First-principles data

compound  symmetry  method  remark  result
SnO₂-In₂O₃ glass (molar ratio 69.3:30.7)  -  r2SCAN+rVV10  a learned potential made the glass; this method failed its lab check; its conductivities tend to be low  100 K thermal conductivity by the Allen-Feldman (AF) method 0.439 W/m-K; 150 K thermal conductivity by the Allen-Feldman (AF) method 0.584 W/m-K; 200 K thermal conductivity by the Allen-Feldman (AF) method 0.687 W/m-K; 250 K thermal conductivity by the Allen-Feldman (AF) method 0.759 W/m-K; 400 K thermal conductivity by the Allen-Feldman (AF) method 0.871 W/m-K; 500 K thermal conductivity by the Allen-Feldman (AF) method 0.904 W/m-K
BaSO₄  Cmcm  r2SCAN  -  Frohlich constant for electrons 3.74; binding energy of the electron polaron 152 meV; m*_pol (electron) 1.2 m_e; effective LO phonon energy ħω_LO 38 meV